DFT results

Crystal & Space group & Case & Theory & HSE06 adsorption energy of OH [eV] \\
\hline
(001)-oriented Gd5 O12 Y3 surface & I212121 & - & the study of adsorption in HSE06 (starting from r2SCAN's structures) & -1.52 \\
V2SiO5 & I41/amd & (001) surface & the study of adsorption in HSE06 (starting from r2SCAN's structures) & -1.07 \\